Computed values

Compound & Space group & Functional & Remark & Result \\
\hline
ZrCo2Al & No. 139 & HISS & doubtful & cell volume V (Z = 2) 121.7 Å³ \\
w-aluminum nitride & - & MACE-MPA-0 (machine-learned potential) & - & cell volume V 42.71 Å³; number of formula units Z 2 \\